First-principles data

r²SCAN+U run on Ca3Fe2W2O12 (#160) finished: total magnetic moment = 0.00 μB/formula unit
r2SCAN run on Sc7Si3 (#149) (remark: the magnetic order is undecided) finished: total spin moment = 0.4 μB per formula unit
r2SCAN run on TiMnGa4 (P4/mmm) finished: total magnetic moment per formula unit = 0.00 μB
r2SCAN run on Ba2AlNbO6 (#26) finished: net magnetic moment = 0.00 μB/formula unit
rev-vdW-DF2 run on Bi2GeTe4 (#160) finished: magnetic moment = 0.00 μB/formula unit
optB88-vdW run on MnCo2Ni9 (#123) finished: net magnetic moment = 12.43 μB per formula unit
r²SCAN+rVV10 run on La2Ru3Fe3Si4 (#10) (remark: another spin order may be lower) finished: total spin moment per formula unit = 5.29 μB
r2SCAN run on beta-Cu2V2O7 (#15) (remark: not the ground state) finished: total magnetic moment = 2.00 μB/formula unit
r²SCAN+rVV10 run on Mg19OsS20 (R-3m) finished: magnetic moment = 0.00 μB/formula unit
r²SCAN+U run on KMn2FeO6 (#63) (remark: the magnetic order is undecided) finished: magnetic moment = 0.00 μB/formula unit
r2SCAN run on double perovskite Ca2InTaO6 finished: total magnetic moment = 0.00 μB/formula unit
r2SCAN run on NbMnCoPt (Pmmm) finished: total spin moment = 2.9 μB/formula unit
r2SCAN run on Ti2Fe3Pt4 (#12) finished: total spin moment per formula unit = 8.56 μB
r2SCAN run on TiGe2O6 (Pmn21) finished: magnetic moment = 0.00 μB per formula unit
HSE06 run on Cu5FeO4 (#5) finished: magnetic moment per formula unit = 0.00 μB
r2SCAN run on Li3UO4 (#139) finished: total magnetic moment = 0.00 μB per formula unit